formula & space group & system & theory & remark & result \\
\hline
AsCl3 & R-3 & at 4 GPa & G0W0+BSE & - & E_B of the lowest-lying direct exciton 0.670 eV; photon energy of the first optically allowed exciton resonance 4.703 eV; refractive index at λ = 589 nm from the Bethe–Salpeter equation 2.134 \\
Pd5Ge & C2/m & - & DFT (PBEsol) & - & ΔH_f -0.30 eV per atom \\
kesterite SnZnAg2Te4 & - & temperature: 300 & Boltzmann equation in PET-MAD, on a structure that the potential relaxed and DFT didn't & - & MLIP-BTE fraction of phonon thermal conductivity arising from intermode tunneling at 300 K 4.15 %; 4ph share of the total scattering rate of heat-carrying phonons at 300 K (phonon BTE with an ML potential) 23.1 %; phonon mean free path at 50% cumulative lattice thermal conductivity at 300 K (BTE, machine-learning potential) 89.8 nm; lattice thermal conductivity along the a axis at 300 K from the Boltzmann transport equation with a machine learning interatomic potential 1.84 W/(m·K); b-axis lattice thermal conductivity at 300 K (machine-learned interatomic potential, phonon BTE) 1.84 W/(m·K); lattice thermal conductivity κ_L in the c direction at 300 K from the phonon BTE with a machine learning interatomic potential 1.87 W/(m·K) \\
Sr2Sb2O2Se3 & No. 12 & Te incorporated on the Sb sublattice & r2SCAN with HSE06 band edges & further charges may be stable; By its imaginary polar vibration the perfect crystal would distort at 0 K, and these numbers are for the undistorted form & (+1/−1) CTL above the VBM 0.46 eV; (+1/−1) CTL below the CBM 0.70 eV \\